Calculated properties

| formula | symmetry | system | functional | remark | defect formation energy E^f for a mid-gap Fermi level [eV] |
|---|---|---|---|---|---|
| Ca₂MgO₃ | P3̄m1 | Ca_Mg, under the most favorable growth conditions for the defect | r²SCAN with HSE06 band edges | - | 0.02 |
| Na₂LuMoO₄(PO₄) | Ibca | F_O, 16f (0.04, 0.13, 0.77), growth conditions giving the lowest defect formation energy | r²SCAN with HSE06 band edges | - | 0.27 |
| Cu₂ZnSnSe₃S | P1 | Hᵢ, under the most favorable growth conditions for the defect | r²SCAN with HSE06 band edges | - | 1.47 |
| CaAu2O4 | I41/a | Y on Ca's site, in equilibrium with the phases into which the crystal would decompose | r²SCAN with HSE06 band edges | further charges may be stable | 0.25 |
| Ag2MgSnS4 | I-4 | Sb on Sn's site, in the growth that favours it most | r²SCAN with HSE06 band edges | - | 0.70 |
| ordered Cd₀.₇₅Zn₀.₂₅S | P4̄3m | Sᵢ, under the most favorable growth conditions for the defect | r²SCAN with HSE06 band edges | - | 1.57 |
| ordered Sb₂Se₁.₅S₁.₅ | Pmc2₁ | F_Se, Wyckoff 2a (0, 0.05, 0.69), at the chemical potential limit that most favors the defect | r²SCAN+rVV10 with HSE06 band edges | - | 0.40 |
| KNdS₂ | R3̄m | Ba_K, under the most favorable growth conditions for the defect | r²SCAN+rVV10 with HSE06 band edges | - | -1.04 |
| Ca2MgWO6 | P21/c | La on Ca's site, in the growth that favours it most | r²SCAN with HSE06 band edges | further charges may be stable | -1.45 |
| α-SnS | Pnma | S vacancy, in the growth that favours it most | r²SCAN+rVV10 with HSE06 band edges | further charges may be stable | 1.49 |
| β-silicon carbide | - | Hf_Si, under the most favorable growth conditions for the defect | r²SCAN with HSE06 band edges | - | 3.27 |
| gallium antimonide (GaSb) | - | Ruᵢ, under the most favorable growth conditions for the defect | r²SCAN+rVV10 with HSE06 band edges | - | 3.52 |
| Ruddlesden-Popper Ba₂ZrO₄ | - | F_O, Wyckoff position 4e (0, 0, 0.16), at the chemical potential limit most favorable to the defect | r²SCAN with HSE06 band edges | further charges may be stable | -1.28 |
| CaCuSb | P6₃/mmc | Ca_Cu, under the most favorable growth conditions for the defect | r²SCAN with HSE06 band edges | - | 2.65 |
| SrMg₂Bi₂ | P3̄m1 | La_Sr, under the most favorable growth conditions for the defect | r²SCAN+rVV10 with HSE06 band edges | - | -0.20 |
| gallium arsenide (GaAs) | - | Sb_As, under the most favorable growth conditions for the defect | r²SCAN with HSE06 band edges | - | 0.25 |
| γ-tantalum oxynitride | - | F_O, most favourable growth environment for this defect, position 4i, (x, y, z) = (0.14, 0, 0.51) | r²SCAN with HSE06 band edges | further charges may be stable | -0.83 |
| La2O2Se | P-3m1 | interstitial La, in the growth that favours it most | r²SCAN with HSE06 band edges | further charges may be stable | 2.66 |
| MgZn₂S₃ | Imm2 | Mg_Zn, under the most favorable growth conditions for the defect | r²SCAN with HSE06 band edges | - | 0.08 |
| pentabismuth heptaoxide nitrate (Bi₅O₇(NO₃)) | P2₁/c | La_Bi, Wyckoff position 4e at (0.35, 0.69, 0.91), chemical potentials fixed by the host's decomposition products | r²SCAN with HSE06 band edges | - | 0.20 |
| SrAgP | P6₃/mmc | Va_Ag, under the most favorable growth conditions for the defect | r²SCAN with HSE06 band edges | - | -0.26 |
| CdC₄N₂H₄Cl₂ | C2/m | F_Cl, chemical potential limit: equilibrium with host decomposition phases | r²SCAN+rVV10 with HSE06 band edges | further charges may be stable | 0.40 |
| SrBi₂O₄ | C2/m | Cl_O, most favourable growth environment for this defect, position 4i, (x, y, z) = (0.21, 0, 0.85) | r²SCAN+rVV10 with HSE06 band edges | further charges may be stable | 1.29 |
| WMo₂Te₂Se₄ | P3m1 | Va_Te, Wyckoff 1a (0, 0, 0.58), at the chemical potential limit that most favors the defect | r²SCAN+rVV10 with HSE06 band edges | further charges may be stable | 1.48 |